Calculated properties

Calculations on MoBO3 in P-62c with r2SCAN meta-GGA yield a highest magnetic moment on any atom of 1.47 μ_B, a J$_s$ of 0.00 T and a ferromagnetic stabilization energy relative to the lowest competing magnetic order of -141 meV per magnetic atom.
With r2SCAN+U, we obtain for FFeO$_3$Ti in Cc a highest magnetic moment on any atom of 3.94 μ_B and a ferromagnetic stabilization energy relative to the lowest competing magnetic order of -117.4 meV per magnetic atom.
With r2SCAN+U, we obtain for γ-LiFeO2 in I41/amd a highest magnetic moment on any atom of 3.96 μ_B, a J$_s$ of 0.00 T and a ferromagnetic stabilization energy relative to the lowest competing magnetic order of -176 meV per magnetic atom. Measurements on LiFeO2 (I41/amd) find an ordered moment of 4.5 μB (tetragonal, for Fe, 77 K).
Calculations on the nickel manganese oxide Ni$_2$Mn$_3$O$_8$ in C2/m with DFT (PBEsol) yield a highest magnetic moment on any atom of 2.26 μ_B, a J$_s$ of 0.47 T and a ferromagnetic stabilization energy relative to the lowest competing magnetic order of -170 meV per magnetic atom.
Calculations on the vanadium aluminum carbide V$_2$Al$_5$C$_5$ in P6$_3$/mmc with r2SCAN meta-GGA yield a highest magnetic moment on any atom of 1.72 μ_B, a J$_s$ of 0.00 T, an absolute value of the spin polarization at E$_F$ of 0.00 % and a ferromagnetic stabilization energy relative to the lowest competing magnetic order of -180 meV per magnetic atom.
Calculations on AlIrLiMgO$_6$ in C2 with r2SCAN meta-GGA yield a highest magnetic moment on any atom of 1.13 μ_B, a J$_s$ of 0.00 T and a ferromagnetic stabilization energy relative to the lowest competing magnetic order of -76 meV per magnetic atom.
Calculations on Heusler AlCo$_2$Zr with r2SCAN meta-GGA yield a highest magnetic moment on any atom of 1.27 μ_B, a J$_s$ of 0.00 T, an absolute value of the spin polarization at E$_F$ of 0.00 % and a ferromagnetic stabilization energy relative to the lowest competing magnetic order of -56 meV per magnetic atom. As measured, AlCo2Zr (Fm-3m) has a saturation moment per atom of 0.152 μB (L2_1).
With r2SCAN+U, we obtain for TiV2O4 in P-1 a highest magnetic moment on any atom of 1.77 μ_B, a J$_s$ of 0.00 T and a ferromagnetic stabilization energy relative to the lowest competing magnetic order of -69 meV per magnetic atom.
Calculations on MgFeGa intermetallic in Pmma with r2SCAN meta-GGA yield a highest magnetic moment on any atom of 2.60 μ_B, a J$_s$ of 0.00 T, an absolute value of the spin polarization at E$_F$ of 0.00 % and a ferromagnetic stabilization energy relative to the lowest competing magnetic order of -83 meV per magnetic atom.
With r2SCAN+U, we obtain for the iridium vanadium oxide IrVO$_5$ in C2/c a highest magnetic moment on any atom of 0.29 μ_B, a J$_s$ of 0.00 T, an absolute value of the spin polarization at E$_F$ of 0.00 % and a ferromagnetic stabilization energy relative to the lowest competing magnetic order of -4 meV per magnetic atom.
With r2SCAN meta-GGA, we obtain for the scandium iron carbide Sc$_2$FeC$_2$ in I4/mmm a highest magnetic moment on any atom of 2.71 μ_B, a J$_s$ of 0.00 T, an absolute value of the spin polarization at E$_F$ of 0.00 % and a ferromagnetic stabilization energy relative to the lowest competing magnetic order of -57 meV per magnetic atom.
With r2SCAN meta-GGA, we obtain for Fe$_2$Be$_{17}$ intermetallic in R$\bar{3}$m a highest magnetic moment on any atom of 1.48 μ_B, a J$_s$ of 0.00 T, an absolute value of the spin polarization at E$_F$ of 0.00 % and a ferromagnetic stabilization energy relative to the lowest competing magnetic order of -12 meV per magnetic atom.